crystal  symmetry  system  theory  remark  result
Gd$_5$Ru$_2$O$_{12}$  C2/m  -  r2SCAN  -  formation enthalpy -2.93 eV atom⁻¹
Tl$_3$Cr$_2$HfS$_6$  C2/m  -  r2SCAN  -  saturation magnetic polarisation J$_s$ 0.28 T; spin polarisation at the Fermi level 11 %
SnSi4O9  C2  on the lattice of SnGe4O9  r2SCAN  -  lowest zone-center optical phonon frequency (negative if imaginary) 47.89 cm⁻¹; ⟨ε$_∞$⟩ 3.151; static refractive index n(0) averaged over directions 1.775
BaLaAlO$_4$  P2$_1$2$_1$2$_1$  -  r2SCAN  -  max. thickness-shear k² 0.1 %; maximum e$_{31}$,f 0.13 C m⁻²; max. energy harvesting FoM 0.1 GPa
Zr$_2$PdAu$_3$Al$_2$  P3m1  -  r2SCAN  metallic, and in good metals electrons carry most of the heat  B/G 2.62; longitudinal wave speed c$_L$ 4.61 km s⁻¹; transverse elastic wave velocity v$_t$ 2.32 km s⁻¹; average sound velocity 2.60 km s⁻¹; Debye temperature (Θ$_D$) 295 K; amorphous limit of the lattice thermal conductivity 0.75 W/m-K
I$\bar{4}$2m NiSi$_3$P$_4$(101) deposited on P6$_3$mc zinc oxide (11$\bar{2}$0)  -  -  r²SCAN+rVV10 with HSE06 band edges  -  ΔE$_v$ (NiSi$_3$P$_4$ relative to ZnO) 2.20 eV; ΔE$_c$ (NiSi$_3$P$_4$ relative to ZnO) 0.596 eV
FeGeF$_4$  Pmn2$_1$  -  r²SCAN+U  -  mean Bader basin volume V$_{Bader}$ of Fe 10.9 Å^3; mean Bader basin volume V$_{Bader}$ of Ge 17.9 Å^3; mean Bader basin volume V$_{Bader}$ of F 14.5 Å^3
MnCoAlSi  Pmmm  -  r2SCAN  -  unscreened plasma energy of the conduction electrons 4.78 eV; lowest of the three principal unscreened plasma energies 4.44 eV; position of the lowest plasmon resonance 22.37 eV; solar absorptivity of the opaque material 50 %; light transmittance τ$_v$ of a 10 nm layer 30 %; hyperbolic bandwidth 0.00 eV
BaSn$_3$O$_4$  P$\bar{6}$2c  -  r2SCAN  -  formation enthalpy -1.86 eV atom⁻¹
VMoN  P31m  lattice parameters set to TiMoN values  vdW-DF-C09  -  calculated band-gap energy 0.00 eV
LaGaTe$_2$  P2$_1$/m  -  r2SCAN  -  r2SCAN-calculated ε$_{inf}$ 13.83
a-Si–C (18 at.% Si and 82 at.% C, ρ = 2.303 g/cm³)  -  -  r²SCAN+rVV10  a learned potential made the glass  specific heat capacity in the harmonic approximation at 500 K 1.15 J/(g K); specific heat capacity in the harmonic approximation at 600 K 1.26 J/(g K)
Zr3Pd2CuZn3  P-62m  -  r2SCAN  -  unscreened plasma energy of the conduction electrons 3.29 eV; lowest of the three principal unscreened plasma energies 2.22 eV; position of the lowest plasmon resonance 13.81 eV; plasmonic quality factor −ε$_1$/ε$_2$ at 633 nm 0.16; solar absorptivity of the opaque material 40 %; light transmittance τ$_v$ of a 10 nm layer 21 %
LaAl(BO$_3$)$_2$  R$\bar{3}$  -  HSE06  -  optical permittivity ε$_{opt}$ 3.14; optical refractive index 1.77; birefringence δ 0.077; sub-bandgap reflectance 0.078; electronic polarizability 10.5 Å³ per formula unit
KLiTiN$_2$  C2/m  -  r²SCAN+SOC  -  VB spin splitting 0.00 meV; valence-band linear Rashba/Dresselhaus spin-splitting coefficient 0.00 eV Å; conduction-band spin splitting 0.00 meV; conduction-band spin-splitting coefficient α 0.00 eV Å
MgCd3S3Te  P3m1  on the lattice of MgZn3S3Te  LDA  doubtful: the gap is so narrow that the bands may be crossed or inverted  calculated band-gap energy 0.12 eV
Sc$_3$Pd$_2$Au$_3$  P$\bar{6}$2m  -  r2SCAN  -  bulk modulus K 119 GPa
Sr$_2$InUO$_6$  P2$_1$/c  -  HSE06  -  calculated min. direct gap 3.90 eV
CoAsS  Pmn2$_1$  at a temperature of 600 K  r2SCAN  -  heat-carrier mean free path (median) 43 nm; median group speed of heat-conducting phonon modes 3.5 km s⁻¹; median heat-carrier lifetime 11 ps
Ta0.722V0.278Si2  P6222  random alloy  r2SCAN  -  mixing energy per atom (ΔE$_{mix}$) 16.3 meV atom⁻¹; Ω (regular solution model) 0.244 eV per shared site; net spin magnetic moment per atom 0.00 Bohr magnetons per atom; density 7.99 g/cm^3; excess volume relative to Vegard's law 0.5 %
MnSn  P6/mmm  (0001) surface, ending in Mn3Sn over 2 Sn and, on the other side, ending in 2 Sn over Mn3Sn  r2SCAN  -  mean surface excess energy per unit area 0.85 J m-2; azimuthally averaged mean surface stress (tensile > 0) 0.8 N/m
Cs$_5$S$_2$I  I4/mcm  -  r²SCAN+rVV10  -  main component V$_{zz}$ of the EFG tensor at S 1.79 ×10²¹ V/m²; electric field gradient asymmetry η at the sulfur nucleus 0.72; modulus of the sulfur nuclear quadrupole coupling e²Qq/h 3.00 MHz; highest pure quadrupole resonance frequency of sulfur 1.62 MHz; main component V$_{zz}$ of the EFG tensor at I -4.55 ×10²¹ V/m²; electric field gradient asymmetry η at the iodine nucleus 0.00
W2IrPt  Pmm2  3 + 3 superlattice  PBEsol  -  calculated band-gap energy 0.00 eV
MoPt  P4/mmm  -  HSE12s  -  lowest zone-center optical phonon frequency (negative if imaginary) 131.6 cm⁻¹